Calculated properties

Formula; Symmetry; Functional; E_hull [meV/atom]; Atomisation energy per atom [eV atom⁻¹]; DOS at E_F [per eV per atom]; Band-structure Sommerfeld coefficient γ_band [mJ/(mol K²)]; ρ [g/cm³]; ΔE_f with SOC [eV atom⁻¹]
La₃Cu₂Sn₄ intermetallic; C2/m; r2SCAN; 0.0; 4.34; 0.47; 9.99; 7.03; -0.717
NaYbMnS₃ (sodium ytterbium manganese sulfide); P2₁/m; r2SCAN; 95; 4.10; 0.81; 11.52; 4.60; -1.584